HSE06 run on MnNi₃S₄ in P-43m finished: minimum optical phonon frequency ω_min at the Γ point (imaginary modes negative) = 126.0 cm^-1
r2SCAN run on Zr₃Ti₆CN₂ in C2/m, +0.8% biaxial strain in the (001) plane finished: minimum optical phonon frequency ω_min at the Γ point (imaginary modes negative) = 117.9 cm^-1
HSE06 run on Cd₅STe₄ in R3m, -1.6% uniaxial strain along [1-100] finished: minimum optical phonon frequency ω_min at the Γ point (imaginary modes negative) = 22.08 cm^-1
SOGGA run on In₃AlP₂Sb₂ in Pmm2 finished: minimum optical phonon frequency ω_min at the Γ point (imaginary modes negative) = 29.57 cm^-1